Task: estimate the r2SCAN+rVV10 result for Ge5S6 (R-3m) (remark: doubtful: it relaxed to a cell whose proportions differ from the given one's by over 8%).
Answer: cell volume (hexagonal axes, 33 atoms) 671.2 Å³